First-principles data

r2SCAN+U predicts that NiCoFeF₆ (#102) has an electron density of states mass of 41 m_e, an effective density of conduction states at 300 K of 6.7e+21 per cm³, a distance to the next conduction band of its spin of 0.20 eV, a hole density of states mass of 26 m_e, an effective density of valence states at 300 K of 3.3e+21 per cm³ and a distance to the next valence band of its spin of 1.20 eV.

optB88-vdW predicts that WHf₃S₈ (#187) has a density of states within about 0.4 eV of the Fermi level of 0.233 states/eV per atom.

GGA-PBEsol gives WCuIrRh (#119) a lowest optical phonon at the zone centre (negative if imaginary) of 135.8 cm⁻¹.

r²SCAN gives Na₈Mg₉Al₆SiP₁₆ (#1) an energy above competing phases of -3 meV/atom and a cohesive energy of 3.38 eV/atom.

r2SCAN+DMFT at 600 K with a fixed double counting, paramagnetic gives FeCo₃B₄ (#6) (double counting: fixed, bands: r2scan, kelvin: 600) a paramagnet's gap by DMFT of 0.0 eV.

r²SCAN predicts that CuSn(PO₄)₂ (#11) has an energy above hull of 30 meV/atom, a cohesive energy of 5.03 eV/atom, a density of 4.27 g/cm³ and a formation energy with spin-orbit coupling of -1.969 eV/atom.

GGA-PBEsol gives LaTeF (#194) (remark: doubtful) a static permittivity of 19.9.

r2SCAN+rVV10 predicts that the W(110)/TiSi(110) interface has a work of separation of 4.15 J/m², a work of adhesion (at most twice the metal's surface energy) of 4.15 J/m², a contact angle of 86 degrees and a spacing of 1.91 Å.

HSE predicts that ScSbO3 (R3m) has an electronic permittivity of 4.09, a refractive index of 2.02, a birefringence of 0.098, a reflectance below the gap of 0.114 and an electronic polarisability of 8.96 Å³ per formula unit.

r²SCAN gives Hf2AuZn (P4/mmm) a states at the Fermi level per eV per atom of its element (Hf 5d) of 0.92, a states at the Fermi level per eV per atom of its element (Au 5d) of 0.13 and a states at the Fermi level per eV per atom of its element (Zn 3d) of 0.013.

r2SCAN+rVV10 predicts that amorphous As29Ge19Si11Se41 (remark: a learned potential made the glass; this method failed its lab check; its conductivities tend to be low) has a Allen-Feldman thermal conductivity at 300 K of 0.165 W/(m K) and a thermal diffusivity at 300 K of 0.119 mm²/s.

r²SCAN predicts that SrNbIr (#129) has a mean Bader basin volume (Sr) of 22.2 Å³, a mean Bader basin volume (Nb) of 16.6 Å³ and a mean Bader basin volume (Ir) of 37.6 Å³.